| Formula | Symmetry | Functional | Remark | Result |
|---|---|---|---|---|
| BaCd2P2 | P-3m1 | r2SCAN meta-GGA | - | volume of the unit cell (5 atoms) 128.8 Å³; volume per atom 25.75 Å³ |
| Li2SiSO6 | R3 | mBEEF | - | volume of the unit cell (hexagonal axes, Z = 3) 248.9 Å³ |
| MgPt5 | Cmmm, orthorhombic | DFT (PBEsol) | - | volume of the unit cell (12 atoms) 179.6 Å³ |
| Zr3PtN | Cmcm, orthorhombic | r2SCAN meta-GGA | - | volume of the unit cell 342.6 Å³; number of atoms in the cell 20 |
| YSc2As | Cmcm, orthorhombic | r2SCAN meta-GGA | - | volume of the unit cell (Z = 4) 374.4 Å³; volume per atom 23.40 Å³ |
| RhIr2 | I4/mmm | r2SCAN meta-GGA | - | volume of the unit cell 84.27 Å³; number of atoms in the cell 6 |
| In4AlP5 | R3m | PET-OMat-S+D3(BJ) (machine-learned potential) | - | volume of the unit cell (hexagonal axes) 732.5 Å³; number of atoms in the cell 30 |
| NaBiTe2 | P4/mmm, tetragonal | PET-OMat-S (machine-learned potential) | - | volume of the unit cell (Z = 1) 128.9 Å³ |
| Ba6AuScAl2Ta2O18 | Immm, orthorhombic | r2SCAN meta-GGA | - | volume of the unit cell (Z = 2) 787.2 Å³; volume per atom 13.12 Å³ |
| Mg3ZrAu2 | Pmc21, orthorhombic | PET-OMAD-S (machine-learned potential) | doubtful: it relaxed to a cell whose proportions differ from the given one's by over 8% | volume of the unit cell (12 atoms) 230.5 Å³ |
| KNiAlF6 | Imma, orthorhombic | PBE+U | - | volume of the unit cell 508.7 Å³; number of atoms in the cell 36; volume per atom 14.13 Å³ |
| RbBC4N4 (rubidium tetracyanoborate) | I41/a, tetragonal | r2SCAN meta-GGA | - | volume of the unit cell (Z = 4) 741.2 Å³ |
| GaGeO3 | P-31m, trigonal | r2SCAN meta-GGA | - | volume of the unit cell (Z = 2) 124.3 Å³ |
| RbCrF6 | R-3, rhombohedral | MACE-MPA-0+D3(BJ) (machine-learned potential) | doubtful | volume of the unit cell (hexagonal axes) 436.4 Å³; number of atoms in the cell 24; volume per atom 18.18 Å³ |
| VGe2Sb | R3m | DFT (PBEsol) | - | volume of the unit cell (hexagonal axes) 229.7 Å³; number of atoms in the cell 12 |
| SbAs (antimony arsenide) | R3m, rhombohedral | BEEF-vdW | - | volume of the unit cell (hexagonal axes, 6 atoms) 175.6 Å³ |
| Rb2VF2Br4 | I4/mmm, tetragonal | r2SCAN meta-GGA | - | volume of the unit cell 532.3 Å³; number of atoms in the cell 18; volume per atom 29.57 Å³ |
| HgSc2Zr | P4/mmm, tetragonal | BEEF-vdW | - | volume of the unit cell (4 atoms) 91.92 Å³ |
| Pd31Si12 | P321 | r2SCAN meta-GGA | - | volume of the unit cell 611.9 Å³; number of formula units Z 1 |
| purple plague (AuAl2) | Fm-3m, cubic | r2SCAN meta-GGA | - | volume of the unit cell 217.1 Å³; number of atoms in the cell 12; volume per atom 18.09 Å³ |
| Mg6Pd2Au | P42/mnm, tetragonal | r2SCAN meta-GGA | - | volume of the unit cell (18 atoms) 324.5 Å³ |
| BaAgP | P63/mmc | r2SCAN meta-GGA | - | volume of the unit cell (6 atoms) 157.0 Å³ |
| Co3Cu2 | R-3m, rhombohedral | MACE-MPA-0 (machine-learned potential) | - | volume of the unit cell (hexagonal axes, Z = 3) 168.8 Å³ |
| W2Si2AsP5 | P3m1, trigonal | rev-vdW-DF2 | - | volume of the unit cell (10 atoms) 184.3 Å³ |
| Cu2BeSnTe4 | I-4, tetragonal | HSEsol | - | volume of the unit cell 420.5 Å³; number of formula units Z 2 |
| Hf5Ti4N10 | P2/m | r2SCAN meta-GGA | - | volume of the unit cell (Z = 1) 213.4 Å³ |
| zinc-blende beryllium sulfide | F-43m, cubic | DFT (PBE) | - | volume of the unit cell (Z = 4) 116.0 Å³ |
| Cs2(C6HO4Cl2)2(C6H2O4Cl2)·6H2O | P-1, triclinic | r2SCAN+rVV10 | - | volume of the unit cell (60 atoms) 699.6 Å³ |
| ZnSnP2O7 | P-1, triclinic | r2SCAN meta-GGA | - | volume of the unit cell 274.1 Å³; number of atoms in the cell 22 |
| HgZn3S2Te2 | R3m, rhombohedral | PET-OMat-S (machine-learned potential) | - | volume of the unit cell (hexagonal axes) 630.0 Å³; number of atoms in the cell 24 |
| Mo5W3 | P4/mmm, tetragonal | r2SCAN meta-GGA | - | volume of the unit cell 125.9 Å³; number of formula units Z 1 |
| RuCu | P-6m2, hexagonal | DFT (PBE) | - | volume of the unit cell (Z = 1) 26.60 Å³ |